First-principles data

Q: What does DFT-PBEsol give for beryllium carbide in Fm-3m, No. 225?
A: The unit cell volume (Z = 4) is 80.26 Å³.